formula  symmetry  case  functional  result  experiment
zinc blende ZnSe  F-43m, no. 216  [001] axis strained by +2%, remaining dimensions unchanged  GGA-PBE  calculated band gap 0.98 eV  ZnSe (F-43m): band gap 2.7 eV (p-type)
BeAs  F-43m  -  r²SCAN+rVV10  volume 17.0 Å³/atom  -
Rh2PaLi  Fm-3m, no. 225  -  r²SCAN  density 10.83 g/cm³; cohesive energy 5.29 eV/atom; states at Fermi level 0.95 per eV per atom  -
NpSI  Pmmn, no. 59  -  r²SCAN+rVV10  largest atomic moment 3.65 μB; magnetisation 0.00 T  -